Simulation summary

Within r²SCAN, Rh₃Zn₃Sb (#166) (remark: metallic, and in good metals electrons carry most of the heat) is found to have a bulk over shear modulus of 3.04, a longitudinal sound speed of 4.92 km/s, a transverse sound speed of 2.35 km/s, a mean sound speed of 2.64 km/s, a Debye temperature of 314 K and a minimum lattice thermal conductivity of 0.85 W/(m K).
Ca₂Au₃Ga₄Sn (#115) was studied in r²SCAN (remark: metallic, and in good metals electrons carry most of the heat), where its bulk over shear modulus equals 3.57, its longitudinal sound speed equals 3.54 km/s, its transverse sound speed equals 1.60 km/s, its mean sound speed equals 1.80 km/s, its Debye temperature equals 195 K and its minimum lattice thermal conductivity equals 0.49 W/(m K).